La2Mo2C3 (C2/m) by optPBE-vdW => unit-cell volume (14 atoms) 234.0 Å³
Fe2PdNi (P4/mmm) by MACE-MPA-0 (machine-learned potential) => unit-cell volume 50.98 Å³, number of formula units Z 1
CdPb3Se4 (I-42m) by MACE-MPA-0 (machine-learned potential) => unit-cell volume (16 atoms) 607.3 Å³, volume per atom 37.95 Å³
ScPb2PO6 (P4/mmm) by r2SCAN => unit-cell volume 120.7 Å³, number of atoms in the cell 10, volume per atom 12.07 Å³
LaSc3S4 (Pm-3m) by WC => unit-cell volume 155.9 Å³, number of atoms in the cell 8
PdCl3 (R-3c) by r2SCAN+rVV10 => unit-cell volume (hexagonal axes, Z = 6) 500.6 Å³
Pt2Co4AlGa5 (I4/mmm) by optPBE-vdW => unit-cell volume (24 atoms) 314.8 Å³
In2NSb (P-4m2) by r2SCAN => unit-cell volume 96.03 Å³, number of atoms in the cell 4
Co2IrSi3 (P4/mmm) by HSE06 => unit-cell volume 67.01 Å³, number of formula units Z 1
K2HgBr3Cl (Cm) by LDA => unit-cell volume 415.7 Å³, number of formula units Z 2, volume per atom 29.69 Å³
InAl3O6 (Pbcn) by r2SCAN => unit-cell volume 408.0 Å³, number of atoms in the cell 40
ZnGa2Se4 (zinc gallium selenide) (P-42m) by r2SCAN => unit-cell volume (7 atoms) 168.0 Å³, volume per atom 24.00 Å³
Li5VO2F4 (C2/m) by r2SCAN+U => unit-cell volume 400.8 Å³, number of formula units Z 4
UNb2O7 (Cmcm) by r2SCAN+U => unit-cell volume 522.0 Å³, number of atoms in the cell 40, volume per atom 13.05 Å³
InGaSb2 (Ima2) by PBEsol => unit-cell volume 1010 Å³, number of atoms in the cell 32, volume per atom 31.57 Å³
MgNi5 (Cmmm) by PBEsol => unit-cell volume (Z = 2) 134.2 Å³, volume per atom 11.18 Å³